DFT results

crystal	space group	case	theory	mean of the two principal surface stresses (tension positive) [N/m]
(001) dithallium triselenide surface	No. 15	terminated by a half layer of Se over Se and Tl	r²SCAN+rVV10	0.2